DFT results

According to r²SCAN, CaLa$_2$Ni$_4$Ga$_2$ (space group C2/m) has an incompressibility of 81 GPa.

At the r²SCAN level, c-trizirconium tetranitride shows a one-dimensional rms displacement of Zr atoms at 0 K of 0.033 Å and a one-dimensional rms displacement of N atoms at 0 K of 0.052 Å.

At the r²SCAN level, Ca$_3$Pt$_2$Al (space group Fd$\bar{3}$m) shows a crystal density of 6.69 g cm⁻³, a decomposition energy (negative if stable) of 171 meV per atom, an atomization energy per atom of 4.30 eV per atom and a D(E$_F$) of 0.47 per eV per atom.

At the r2SCAN+rVV10 level, MgI$_2$·2H$_2$O (space group C2/m) shows a heat of formation of -1.18 eV per atom.

At the r²SCAN level, FeNiZn$_4$CdAg (space group Pmmm) (superlattice with 1/1 periodicity) (remark: doubtful: it includes the strain energy of another functional's geometry) shows a heat of formation of 0.06 eV per atom.

According to r²SCAN, Ba2EuRuO6 (space group C2/m) has a heat of formation of -2.55 eV per atom.

According to r2SCAN with HSE06 band edges, the F$_{\mathrm{O}}$ defect in monoclinic lanthanum orthotantalate (at (0.16, -0.01, 0.14), Wyckoff 4e, for the growth condition that minimizes the defect's E$_f$) (remark: further charges may be stable) has a defect formation energy of the +1 charge state for E$_F$ at the valence band edge of -3.72 eV and a defect formation energy of the 0 charge state for E$_F$ at the valence band edge of 1.09 eV.

At the r2SCAN+U level, Na$_2$NiCoF$_8$ (space group Cmmm) shows an E$_{hull}$ of 27 meV per atom and a crystal density of 3.56 g cm⁻³.

At the r²SCAN level, MnPd$_7$ (space group Cmmm) shows a nearest-neighbour bond length d(Mn–Pd) of 2.73 Å and a first-neighbor distance r(Pd–Pd) of 2.75 Å.

At the r²SCAN level, Cd$_3$ZnSTe$_3$ (space group R3m) (biaxially strained by +3% in the (11$\bar{2}$0) plane, cell otherwise fixed) shows a lowest ω$_{opt}$(Γ) (< 0 if imaginary) of 27.34 cm-1.

According to HSE06 with spin–orbit coupling, p-type carriers in ZnGeAsP (space group I2$_1$2$_1$2$_1$) has an absolute Seebeck coefficient S(T = 300 K) at doping level N = 1e+18 cm⁻³ of 447 μV/K, an absolute Seebeck coefficient S(T = 300 K) at doping level N = 1e+19 cm⁻³ of 258 μV/K, an absolute Seebeck coefficient S(T = 300 K) at doping level N = 1e+20 cm⁻³ of 112 μV/K and an absolute Seebeck coefficient S(T = 300 K) at doping level N = 1e+21 cm⁻³ of 40 μV/K.

At the HSE level, La on Ba's site in BaSc2Si3O10 (space group P21/m) shows a (1+/0) charge transition level above the VBM of 5.73 eV, a (1+/0) charge transition level below the CBM of 1.11 eV, a (0/1−) charge transition level above the VBM of 6.07 eV and a (0/1−) charge transition level below the CBM of 0.77 eV.